AcNiRuO6 (P312) by r²SCAN+U → cell volume per atom 13.2 Å^3/atom
In3Si23 (Pm-3n), T = 300 K by r²SCAN → size of cubic forces relative to harmonic forces in per cent for classical thermal motion 18, 4ph percentage of the scattering rate of heat-carrying modes 19, coherences' conductivity κC as a percentage of total lattice thermal conductivity 17
Mg3SnTe4 (R-3m) by MACE-MPA-0 (machine-learned potential) → bulk elastic modulus 40 GPa
CaYPtSi3 (Imm2) by r²SCAN → wavelength of the dip in reflectivity 560 nm, reflectivity at the bottom of the spectral dip 39 %
ordered Cs1.5Rb0.5CoCl4 (P-3m1) by r²SCAN+U+rVV10 → EFG tensor eigenvalue Vzz for Rb -4.07 ×10²¹ V/m², rubidium electric field gradient (EFG) asymmetry parameter 0.00, Rb NQCC (absolute value) 13.1 MHz, Rb NQR frequency ν_NQR (highest line) 6.56 MHz, EFG tensor eigenvalue Vzz for Co 0.97 ×10²¹ V/m², cobalt electric field gradient (EFG) asymmetry parameter 0.00
CaMn4O6 (P2_1) by r²SCAN+U and HSE06 → wavenumber ν̃ of the most intense IR line 485 1/cm, IR intensity of the most intense mode 1619 km/mol, total IR intensity 8353 km/mol, frequency of the highest polar LO mode 715 1/cm
ordered ZnS0.75Se0.25 (P3m1) by TPSS → cell volume per atom 20.5 Å^3/atom
VRh2Pt8 (C2/m) by r²SCAN → plasma energy 4.06 eV, Fermi-surface rms average of vF 2.89 ×10⁵ m/s, ρ0 × λ 9.78 ×10⁻¹⁶ Ω m², min. plasma freq. 3.75 eV, largest intraband plasma frequency 4.41 eV, ρλ product along the best axis 8.50 ×10⁻¹⁶ Ω m²
SrCa2Rh (Cmcm) by r²SCAN → plasma energy 2.99 eV, Fermi-surface rms average of vF 4.35 ×10⁵ m/s, ρ0 × λ 24.9 ×10⁻¹⁶ Ω m², min. plasma freq. 2.87 eV, largest intraband plasma frequency 3.14 eV, ρλ product along the best axis 23.0 ×10⁻¹⁶ Ω m²
barium magnesium orthosilicate (P6_3) by r²SCAN → formation energy per atom -3.16 eV/atom
xenon (Fm-3m) by HSE06+D3 → cell volume per atom 72.4 Å^3/atom
barium cyanamide (R-3m), -0.5% isotropic strain within the (0001) plane by HSE → strain component in the direction normal to (0001) 0.404 %
Ba4Ir3O10 (P2_1/c) by r²SCAN → Ba 5d PDOS at EF (states/eV/Ba atom) 0.037, Ir 5d PDOS at EF (states/eV/Ir atom) 0.72, O 2p PDOS at EF (states/eV/O atom) 0.17
α-iron tetraphosphide (P2_1/c), valence-band holes by r²SCAN + spin-orbit coupling (remark: The undoped crystal's own electrons and holes change the coefficient by 10 μV/K or more up to 10¹⁸ per cm³ at 900 K, and the second set's often at heavier doping and lower temperature too. Those values hang on the gap, and on giving electrons and holes the same relaxation time. r2SCAN usually makes a gap too narrow) → Seebeck coefficient S at T = 300 K and doping concentration 1e+18 cm⁻³ 586 μV/K, Seebeck coefficient S at T = 300 K and doping concentration 1e+19 cm⁻³ 389 μV/K, Seebeck coefficient S at T = 300 K and doping concentration 1e+20 cm⁻³ 204 μV/K, Seebeck coefficient S at T = 300 K and doping concentration 1e+21 cm⁻³ 83 μV/K
amorphous Ta0.5La0.3Nb0.11Ti0.09O2.155 by r²SCAN+rVV10 (remark: a learned potential made the glass) → mean Z*_La 4.45 e, mean Z*_Nb 5.57 e, mean Z*_O -2.50 e, mean Z*_Ta 6.01 e, mean Z*_Ti 4.61 e
Zr3N (R-3c) by r²SCAN → density 6.55 g cm⁻³, decomposition energy (negative if stable) 13 meV per atom, cohesive energy (E_coh) 6.49 eV/atom, density of states at the Fermi level 0.78 per eV per atom
KCoScBr6 (C2) by r²SCAN+U+rVV10 → Co–Br nearest-neighbor distance 2.60 angstrom, Sc–Br nearest-neighbor distance 2.65 angstrom, K–Br nearest-neighbor distance 3.21 angstrom
AgMgGaSe3 (Cm), T = 300 K by r²SCAN+rVV10 → size of cubic forces relative to harmonic forces in per cent for classical thermal motion 22, 4ph percentage of the scattering rate of heat-carrying modes 31, coherences' conductivity κC as a percentage of total lattice thermal conductivity 6
amorphous Al0.58Si0.3Ba0.06Y0.06O1.62 by r²SCAN+rVV10 (remark: a learned potential made the glass) → density 3.153 g cm⁻³, modulus of elasticity in tension 98.836 GPa, average cation coordination 4.598, average nearest-neighbor bond length 1.902 angstrom, E_form -3.183 eV/atom
Bi2TeO6 (P2_1/c), T = 300 K by r²SCAN → median vg (heat carriers, lowest-κ direction) 1.1 km/s, median lifetime of the phonons responsible for heat conduction along the hardest heat-flow direction 14 ps
Ba6SrBi3F8 (P4/mmm) by r²SCAN+rVV10 → elastic shear modulus 24 GPa, modulus of elasticity in tension 61 GPa
LiNbFeSn (F-43m), +1% isotropic strain within the (001) plane by GGA-PBEsol → cell volume per atom 14.3 Å^3/atom
ZrCo6Zn5 (Cmmm) by r²SCAN → Fermi-level density of states 0.56 per eV per atom
GdMn2O5 (Pbam), T = 300 K by r²SCAN+U → size of cubic forces relative to harmonic forces in per cent for classical thermal motion 14, 4ph percentage of the scattering rate of heat-carrying modes 2, coherences' conductivity κC as a percentage of total lattice thermal conductivity 3